First-principles data

r²SCAN+DMFT at 600 K with no U on the anions run on GaTi3N2 [P63/mmc] finished: DMFT optical spectral weight below 0.5 eV relative to band theory = 102 %, T_vis of a 10 nm film from DMFT = 27 %, fraction of incident solar energy absorbed by the flat metal surface in DMFT = 39 %, DMFT-calculated linear absorption coefficient for 633 nm light = 76.8 per μm, DMFT reflectance at 633 nm = 63 %, energy gap of the paramagnetic phase in the DMFT optical-response calculation = 0.0 eV